Simulation summary

Formula; Space group; Method; Result
InGa2Sb3; No. 21; r²SCAN; unit cell volume (24 atoms) 741.1 Å³
MnFe2PdNi2; P4/mmm; PBEsol; "unit cell volume 71.40 Å³; number of atoms in the cell 6"